Computed values

## BaGaBi2 (C2/c)
r2SCAN+rVV10 results
N(E$_{F}$) including spin-orbit coupling: 0.49 per eV per atom

## BaMg$_{2}$In$_{4}$Ga (R$\bar{3}$m)
r²SCAN results
d$_{NN}$(In–Ga): 2.78 Å
d$_{NN}$(Mg–In): 3.04 Å
d$_{NN}$(Ba–In): 3.62 Å